| crystal | space group | method | electric field gradient Vzz at Y [×10²¹ V/m²] | asymmetry parameter of the electric field gradient at Y | electric field gradient Vzz at Pd [×10²¹ V/m²] | asymmetry parameter of the electric field gradient at Pd | Pd NQCC (absolute value) [MHz] | max. NQR freq. (Pd) [MHz] |
|---|---|---|---|---|---|---|---|---|
| AgPd2Y2 | P4/mbm, tetragonal | r2SCAN | 4.20 | 0.14 | 8.83 | 0.49 | 141 | 40.5 |